| crystal | symmetry | system | method | result |
|---|---|---|---|---|
| CsKAgNbS4(010) slab | C2/c, monoclinic | against: InP | HSE06, as a correction to r²SCAN+rVV10 | surface ionisation energy by HSE06 4.99 eV; surface electron affinity by HSE06 1.85 eV |
| ZnPdF6(01-12) slab | R-3, rhombohedral | - | HSE06, as a correction to r²SCAN+rVV10 | surface ionisation energy by HSE06 11.02 eV; surface electron affinity by HSE06 at the most stable face 7.09 eV |